DFT results

Formula; Symmetry; Functional; Real permittivity ε′ at 633 nm; Imaginary part of the relative permittivity at 633 nm
Sr2NiZn6Ga; R-3m; r²SCAN; -3.4; 18
Hg3UF6; P-31m; r2SCAN+rVV10; -5.2; 1.1
Ti4Nb5In2; C2/m; r²SCAN; -3.4; 24
Y2InSn; P21/m; r²SCAN; 6.5; 14
Zn2Ga3Al; P21/m; r²SCAN; -20; 43
NiIr3; I4/mmm; r²SCAN; -24; 44
Mo2Rh5Pt2; C2/m; r²SCAN; -16; 47
Sc8C3O4N; R-3m; r²SCAN; 7.8; 3.2
Sr3Pt2; R-3; r²SCAN; 0.29; 10
Lu3TlN; Pm-3m; r²SCAN; 7.5; 28
FePd3; R-3m; r²SCAN; -9.6; 22
AgBiO3; C2/m; r²SCAN; 5.3; 4.1
Y4N3; R-3m; r2SCAN+rVV10; -0.98; 3.8
Au2P2S6; C2/m; r2SCAN+rVV10; 5.6; 2.7
CuAuZn5; Imma; r²SCAN; -11; 30
Mg4Pd3Cu; R-3m; r²SCAN; -10; 4.8
Sc5HfIr6; Immm; r²SCAN; -6.1; 13
TaNbPt; Fmm2; r²SCAN; -0.04; 34
NiPd2Al3; P4/mmm; r²SCAN; -4.1; 4.0
Ba4Au3Sn; Pmm2; r²SCAN; -2.3; 9.6
MgNi4Ga8; I4/mmm; r²SCAN; -4.8; 19
Ag2AuBi; P4/mmm; r²SCAN; -12; 14
ScTaP2; R3m; r²SCAN; 8.6; 20
Y2Ir2Si; C2/c; r²SCAN; 0.41; 15
La2Ni3AuGe4; P-4m2; r²SCAN; 2.3; 14
Ta2VC2; C2/m; r²SCAN; 3.2; 18
InGa4Bi; F-43m; r²SCAN; -52; 20
MgRh4Ir; C2/m; r²SCAN; -23; 28
Ba2Pt3AuBi4; P-4m2; r2SCAN+rVV10; -2.2; 14
YTa2Si2; I4/mmm; r²SCAN; 4.9; 24
YRh3In2; P-3m1; r²SCAN; 2.3; 16
Sc2Rh; I4/mcm; r²SCAN; -0.48; 15